Calculated properties

Calculations on monoclinic NbLi2O2N (C2/c, no. 15) with DFT-r2SCAN yield an average volume per atom of 10 Å³/atom.
With r²SCAN+rVV10 with HSE06 band edges, we obtain for a missing Mo atom in rhombohedral molybdenum disulphide a N_unpaired (q = 0) of 0.00, a N_unpaired (q = -1) of 1 and a N_unpaired (q = -2) of 0.00.
With DFT (LDA), we obtain for La3BiSe2 (P-3m1) (remark: doubtful: it includes the strain energy of another functional's geometry) an E_f of -1.7 eV per atom.
Calculations on α-lead monoxide with r²SCAN+rVV10 yield a magnetic moment of 0.0 μ_B/atom.
Calculations on orthorhombic Zn5Cu2Y (Immm, no. 71) with DFT-r2SCAN yield an average volume per atom of 16 Å³/atom.
With r²SCAN+rVV10, we obtain for Bi2AlSe2BrCl4 (P-1) a shear modulus of 13.2 GPa, a modulus of elasticity of 33.4 GPa, a Poisson's ratio of 0.27, a ρ of 4.94 g cm⁻³, a bulk modulus of 23.0 GPa and a universal anisotropy of 1.2.
Calculations on trigonal V2Zn2BaO8 (P-3, no. 147) with DFT-r2SCAN yield a calculated direct band gap of 4.11 eV.
With DFT-r2SCAN, we obtain for rhombohedral Ti5C4N(10-110) (R-3m, no. 166) a ΔE_ads of undissociated N2 at the r²SCAN level of -0.27 eV.
With r²SCAN+rVV10 and r²SCAN, we obtain for tetragonal In2SeS2 (I41md, no. 109) a frequency of the most intense IR-active phonon of 244 1/cm, an IR intensity of the most intense mode of 405 km/mol, a sum of IR intensities of 1124 km/mol and a largest ωLO among the polar modes of 332 1/cm.
Calculations on monoclinic C2H3CuN4 (P21/c, no. 14) with r²SCAN+rVV10 yield an energy per unit area required to peel a layer from the bulk of 23.1 meV/Å^2, a per-atom exfoliation energy of 61 meV per atom, a monolayer ionization energy of 3.64 eV, a monolayer EA of 0.76 eV and a layer thickness between outermost atomic planes of 4.03 Å.
With DFT-r2SCAN, we obtain for Y2SiO5 (Pnma) a Fröhlich coupling constant α for electrons of 2.80, a polaronic binding energy of a conduction electron of 181 meV, a conduction-band polaron mass of 1.0 m₀ and an averaged LO-phonon energy ELO of 62 meV.
Calculations on YCoGa6 (P4/mmm) with DFT-r2SCAN yield an Y 4d partial density of states at the Fermi level per eV per Y atom of 0.40, a Co 3d partial density of states at the Fermi level per eV per Co atom of 0.62, a Ga 4s partial density of states at the Fermi level per eV per Ga atom of 0.027 and a Ga 4p partial density of states at the Fermi level per eV per Ga atom of 0.22.